Simulation summary

According to PBEsol+DMFT, scandium copper oxide (ScCu7O12) [Im-3, #204] (cell parameters taken from YCu7O12) has an electronic heat capacity coefficient γ of 27.14 mJ/(mol K²).
According to PBEsol+DMFT, strontium ruthenium copper oxide (Sr2RuCuO6) [I4/m, #87] has an electronic heat capacity coefficient γ of 88.85 mJ/(mol K²).
According to PBEsol+DMFT, the Ti-Co-Sn compound TiCo2Sn [P4/mmm, #123] ((001) biaxial strain, ε_∥ = +1%, ε_⊥ = 0) has an electronic heat capacity coefficient γ of 29.796 mJ/(mol K²).
According to PBEsol+DMFT, Ta3W2Nb [P4/mmm] has an electronic heat capacity coefficient γ of 14.202 mJ/(mol K²).
According to PBEsol+DMFT, Fe6 Ge2 P1 [P-62m, #189] has an electronic heat capacity coefficient γ of 308.43 mJ/(mol K²).
According to PBEsol+DMFT, the Ir-Ni compound Ir4Ni [C2/m, #12] (at 8 GPa) has an electronic heat capacity coefficient γ of 14.570 mJ/(mol K²).
According to PBEsol+DMFT, the Pt-Co-Pd compound PtCo2Pd [P4mm, #99] (cell parameters taken from FeCo2Pd) has an electronic heat capacity coefficient γ of 57.52 mJ/(mol K²).
At the PBEsol+DMFT level, Mo1 O6 Rb1 Te1 [P312, #149] shows an electronic heat capacity coefficient γ of 8.208 mJ/(mol K²).
According to PBEsol+DMFT, a (100) slab of Nb-W-Mo compound NbW4Mo [C2/m, #12] (3.9 Å slab) has an electronic heat capacity coefficient γ of 14.424 mJ/(mol K²).
At the PBEsol+DMFT level, Ge4 La4 N4 Pd1 Pt3 [I-42m, #121] shows an electronic heat capacity coefficient γ of 11.39 mJ/(mol K²).
According to PBEsol+DMFT, the Zr-Ti-Fe-Al compound ZrTiFeAl3 [R3m, #160] has an electronic heat capacity coefficient γ of 31.134 mJ/(mol K²).
At the PBEsol+DMFT level, Fe5Co3B8 [Cm] shows an electronic heat capacity coefficient γ of 133.66 mJ/(mol K²).
According to PBEsol+DMFT, NbTiS4 [P-1] has an electronic heat capacity coefficient γ of 6.582 mJ/(mol K²).
According to PBEsol+DMFT, a (100) slab of La-Ru-Ir compound La4RuIr [Cmmm, #65] (4.7 Å slab) has an electronic heat capacity coefficient γ of 11.058 mJ/(mol K²).
At the PBEsol+DMFT level, the Zr-Ru-Fe compound Zr5RuFe4 [P4/mmm, #123] (cell parameters taken from Ti5RuFe4) shows an electronic heat capacity coefficient γ of 12.82 mJ/(mol K²).
At the PBEsol+DMFT level, a (11-20) slab of platinum cobalt germanide (PtCoGe) [P3m1, #156] (6.1 Å slab) shows an electronic heat capacity coefficient γ of 39.87 mJ/(mol K²).